Zn3(BO3)2 (Pnnm)
functional: r2SCAN
electron density-of-states effective mass: 0.40 mₑ
smallest principal value of the conduction-band effective mass tensor: 0.35 mₑ
largest principal value of the conduction-band effective mass tensor: 0.44 mₑ
energy of the next band above the CBM at the same k-point, relative to the CBM: 1.61 eV
DOS effective mass m_d* for holes: 1.93 mₑ
effective hole mass m_h* along the direction of smallest mass: 0.75 mₑ